First-principles data

According to PBE, CuAu-I-type Ga2SbAs has a conventional cell volume of 107.4 Å³, a number of formula units Z of 1 and a volume per atom of 26.84 Å³. At the MACE-MPA-0+D3(BJ) (machine-learned potential) level, PbMg2I6 (lead magnesium iodide) [R3m, No. 160] shows a conventional cell volume (hexagonal axes, 27 atoms) of 973.6 Å³. At the GFN1-xTB (tight binding) level, SiSn [Cm, No. 8] shows a conventional cell volume (12 atoms) of 321.2 Å³ and a volume per atom of 26.77 Å³. According to r²SCAN, InGa6P7 (indium gallium phosphide) [R3m, No. 160] has a conventional cell volume (hexagonal axes, Z = 3) of 882.3 Å³. According to r²SCAN, LaAu2Pt3 [Cmmm] has a conventional cell volume of 235.5 Å³ and a number of formula units Z of 2. According to r²SCAN, NaAg(IO3)2 [P21/c, No. 14] has a conventional cell volume (20 atoms) of 302.6 Å³. At the PBEsol level, Ba2HfSnSe6 [P-3m1] shows a conventional cell volume (Z = 1) of 275.0 Å³. According to PET-MAD-S 1.6 (machine-learned potential), B2S2Te [I41md, No. 109] has a conventional cell volume of 340.3 Å³ and a number of atoms in the cell of 20.